DFT results

compound & space group & case & theory & WF [eV] \\
\hline
(20-1) CuSbTe surface & #12 & - & r2SCAN+rVV10 & 4.87 \\
(100) TaNi4Pd surface & #216 & Pd termination above 2 Ni & DFT-r2SCAN & 4.83 \\